At the PBE+D3(BJ) level, Ga4Te2SeS [P3m1, #156] shows a conventional cell volume (8 atoms) of 212.6 Å³. According to r2SCAN+D4, CdRbCO3F [P-6m2, #187] has a volume of the conventional unit cell (Z = 1) of 101.8 Å³. At the r2SCAN+rVV10 level, CsAt2 [I4/mmm, #139] shows a unit cell volume (Z = 4) of 663.4 Å³. At the r2SCAN level, ZnO [R3m] shows a unit-cell volume (hexagonal axes) of 283.3 Å³ and a number of atoms in the cell of 24. At the LDA level, AlAs [P4_2/mnm, #136] shows a unit-cell volume of 187.8 Å³ and a number of formula units Z of 4. At the r2SCAN level, Th2ZnCsSbTe4 [I4/mcm, #140] shows a unit cell volume of 1219 Å³ and a number of formula units Z of 4. At the PBEsol level, Al3Ga3In2N8 [Pm, #6] shows a unit cell volume of 191.7 Å³ and a number of formula units Z of 1. According to SevenNet-0 (machine-learned potential), Ni2GeSi [Pmm2] (remark: doubtful) has a unit-cell volume of 50.05 Å³ and a number of formula units Z of 1. According to r2SCAN, AlFe2V [P4/mmm, #123] has a unit cell volume of 45.63 Å³ and a number of formula units Z of 1. According to LDA, In6AlSb7 [R3] has a unit cell volume (hexagonal axes, 42 atoms) of 1395 Å³. According to r2SCAN, SnMnNa2Se4 [I-4, #82] has a volume of the conventional unit cell of 465.5 Å³ and a number of atoms in the cell of 16. At the r2SCAN level, CoMnTe [F-43m] shows a unit cell volume (Z = 4) of 199.7 Å³ and a volume per atom of 16.64 Å³. According to r2SCAN, beta′-RuNb has a cell volume V (2 atoms) of 31.55 Å³. According to revPBE, InMnNi2 [Fm-3m, #225] has a unit cell volume of 228.2 Å³ and a number of formula units Z of 4. According to r2SCAN+rVV10, RuLiCs2Br6 [P-3m1, #164] has a unit-cell volume of 302.5 Å³, a number of formula units Z of 1 and a volume per atom of 30.25 Å³. At the PBE level, Cr4La2Dy17 [I-42m, #121] shows a volume of the conventional unit cell (Z = 2) of 1363 Å³. According to r2SCAN, GaFe5Mn2N8 [I4/mmm, #139] has a unit cell volume of 301.4 Å³, a number of formula units Z of 2 and a volume per atom of 9.420 Å³. At the HSE06+D3 level, InLiS2 [Pmc2_1, #26] shows a unit cell volume (8 atoms) of 172.5 Å³. At the r2SCAN+D3(BJ) level, Ga2GeSe [I-42d, #122] shows a unit cell volume of 374.5 Å³ and a number of atoms in the cell of 16. According to r2SCAN+rVV10, Zn2ZrMg [P4/mmm, #123] has a cell volume V of 70.56 Å³ and a number of formula units Z of 1. According to MACE-MPA-0 (machine-learned potential), CeLaCl6 [P-6, #174] has a volume of the unit cell (8 atoms) of 216.2 Å³ and a volume per atom of 27.03 Å³. According to PBEsol, Ge3Si3N8 [Pm, #6] has a conventional cell volume of 159.5 Å³, a number of formula units Z of 1 and a volume per atom of 11.40 Å³. According to PBEsol, L11 CuPt [R-3m, #166] has a cell volume V (hexagonal axes, 6 atoms) of 80.43 Å³. According to WC, NiAs-type SnPt has a unit-cell volume of 81.75 Å³ and a number of atoms in the cell of 4. At the r2SCAN+rVV10 level, Ta2NiTe6 [C2/m] shows a unit cell volume of 488.0 Å³ and a number of atoms in the cell of 18. According to PET-OMat-S (machine-learned potential), BP [Fm-3m, #225] has a unit-cell volume (8 atoms) of 77.63 Å³. According to r2SCAN, AlEuGeH [P3m1, #156] has a unit cell volume (Z = 1) of 72.28 Å³ and a volume per atom of 18.07 Å³. According to r2SCAN, CuPS3 [P4_2/mnm, #136] has a volume of the conventional unit cell of 421.5 Å³ and a number of formula units Z of 4. According to r2SCAN, CuTa5 [C2/m, #12] has a volume of the unit cell (Z = 2) of 205.3 Å³. According to PBEsol, BAl2InSb2As2 [Amm2, #38] has a cell volume V of 389.9 Å³ and a number of atoms in the cell of 16. At the r2SCAN+D4 level, S2F9As [P1, #1] shows a unit-cell volume of 174.0 Å³, a number of atoms in the cell of 12 and a volume per atom of 14.50 Å³. According to LDA, Bi2V2ZrSc [I4mm, #107] has a conventional cell volume (12 atoms) of 236.1 Å³ and a volume per atom of 19.67 Å³.